Simulation summary

crystal & space group & method & result \\
\hline
K2Na2ZnP2 & R-3m & r²SCAN & unit-cell volume (hexagonal axes, 21 atoms) 619.7 Å³ \\
cubic niobium nitride & Fm3̄m & PBE & unit cell volume 86.28 Å³; number of atoms in the cell 8 \\
cubic BaSrZrRuO₆ & F4̄3m & PBEsol & volume of the unit cell 530.6 Å³; number of atoms in the cell 40; volume per atom 13.27 Å³ \\
ζ-Nb₄C₃ & - & HSE06 & unit-cell volume (hexagonal axes) 257.7 Å³; number of formula units Z 3 \\